DFT results

Mn-site vanadium in tetragonal NiCo5Mn2 (I4/mmm, #139) (1 in every 8 substituted) was studied in r2SCAN (remark: doubtful), where its substitution energy equals -0.16 eV.
Within HSE06, Ga substituting for Si (3-fold site) in Yb3Si5 (P31m) (1 in 15) (remark: doubtful: it includes the strain energy of another functional's geometry) is found to have a substitution energy of 0.16 eV.